Crystal  Space group  Case  Functional  Remark  ΔE_f [eV]
Sr2In2Al  C2/m  neutral interstitial hydrogen, 30-site supercell, all Δμ = 0 relative to the elemental phases  PET-MAD-S 1.6 (machine-learned potential)  -  -0.26
MgCoIr  Cmcm  neutral magnesium vacancy defect, μ_Mg at the Mg-rich limit  PBEsol  -  3.09
Ti2InN MAX phase  -  neutral nitrogen vacancy defect, μ_N at the N-rich limit  r2SCAN  -  4.78
Ti3VPdSi3  Pm  neutral vanadium-on-palladium antisite, 32-site supercell, all Δμ = 0 relative to the elemental phases  LDA  doubtful: it includes the strain energy of another functional's geometry  0.37
DySbTe3  R3m  neutral tellurium vacancy defect, μ_Te at the Te-rich limit  r²SCAN+rVV10  -  2.08
Li2MnZrSe4  P2/m  neutral Mn vacancy, 32-atom cell, from the pure elements  vdW-DF2  not the ground state; doubtful: it includes the strain energy of another functional's geometry  0.95
Sr2SnS4  Ama2  neutral sulfur vacancy defect, Wyckoff position 8c at (0.05, 0.27, 0.16), S-rich limit  r²SCAN+rVV10  -  1.87
Mg2SnZnO4  Pm  neutral zinc-on-magnesium antisite (site 1 of 2), 32-site supercell, all Δμ = 0 relative to the elemental phases  AM05  doubtful: it includes the strain energy of another functional's geometry  2.39
hexagonal FeGe  P6/mmm  neutral germanium vacancy defect, 1a site (0, 0, 0), Ge-rich conditions  r2SCAN  -  1.44
TaFe2Al  P4/mmm  neutral tantalum-on-aluminum antisite, 32-site supercell, all Δμ = 0 relative to the elemental phases  LDA  doubtful: it includes the strain energy of another functional's geometry  0.78
MoGe2  Pnma  neutral Ge vacancy, site 4c at 0.14 0.25 0.46, Ge-rich  r2SCAN  -  2.46
Sr2Pt2In  C2/c  neutral indium vacancy defect, μ_In at the In-rich limit  r2SCAN  -  2.26
ordered Hf0.5Zr0.5  P-6m2  neutral zirconium-on-hafnium antisite, biaxially strained by +3% in the (0001) plane, supercell of 36 atoms, hafnium-rich  PET-OMAD-S (machine-learned potential)  -  -0.05
Hf2Sn3S10  P-3m1  neutral sulfur vacancy defect (site 4 of 5), 45-site supercell, all Δμ = 0 relative to the elemental phases  r²SCAN+D3(BJ)  -  1.99
Ag2AuBr6  P2_1/c  neutral bromine vacancy defect, μ_Br at the Br-rich limit  r²SCAN+rVV10  -  0.77
Nb2W3Mo2  R-3m  neutral niobium vacancy defect, 28-site supercell, all Δμ = 0 relative to the elemental phases  HSE06  doubtful: it includes the strain energy of another functional's geometry  4.75